DFT results

| formula | space group | method | mean Bader basin volume V_Bader of Mn [Å³] | mean Bader basin volume V_Bader of C [Å³] | mean Bader basin volume V_Bader of O [Å³] | mean Bader basin volume V_Bader of N [Å³] | mean Bader basin volume V_Bader of H [Å³] | mean Bader basin volume V_Bader of S [Å³] |
|---|---|---|---|---|---|---|---|---|
| C10H8MnN6O4S2 | P-1 | r2SCAN+rVV10 | 9.3 | 10.3 | 14.5 | 12.5 | 5.1 | 30.3 |